According to DFT (r2SCAN), Na2BaTi2Si4O14 (Ima2, orthorhombic) has a max. electronic part of the linear EO coefficient r of 2.33 pm/V.